{"compound": "L12-ordered CrPt3", "system": "(311) face, 4.7 Å thick film", "method": "DFT-PBEsol", "electronic density of states near the Fermi level (within about 0.2 eV) [states/eV per atom]": 1.149, "spin polarisation of the electronic states near the Fermi level [%]": 49.51}
{"compound": "V5CrFe2", "space_group": "I4/mmm", "method": "DFT-r2SCAN", "magnetic polarization J [T]": 0.15, "spin polarisation at the Fermi level [%]": 0.0}
{"compound": "SnGeSi4", "space_group": "P3m1", "system": "uniaxial strain ∥ [0001]: -0.8%", "method": "SCAN+rVV10", "electronic density of states near the Fermi level (within about 0.4 eV) [states/eV per atom]": 0.066}
{"compound": "Pd9ZnBi2", "space_group": "P4/mmm", "method": "DFT-r2SCAN", "lightness in the CIE L*a*b* color space": 85, "a* coordinate in CIELAB color space": -2, "CIELAB b* (+ yellow, − blue)": 2, "CIELAB chroma C*": 3}
{"compound": "Sr2Pd4Ga3Ge", "space_group": "P-4m2", "method": "DFT-r2SCAN", "magnitude of C_Q(Ge) [MHz]": 28.9, "frequency of the uppermost Ge NQR line [MHz]": 4.81}
{"compound": "HgNiMn2O6", "space_group": "Cmcm", "method": "r2SCAN+U", "max. atomic moment [μ_B]": 2.65, "magnetic polarization J [T]": 0.00, "magnetic energy difference ΔE = E_other − E_FM (lowest-energy other order) [meV per magnetic atom]": -20}
{"compound": "Sr2La3Si7", "space_group": "P-62m", "method": "DFT-r2SCAN", "ρ × λ (worst axis) [×10⁻¹⁶ Ω m²]": 134}
{"compound": "Cr(110) deposited on X2 oxyorthosilicate-structured Y2SiO5(−111)", "method": "r2SCAN+rVV10", "interfacial distance [Å]": 1.61}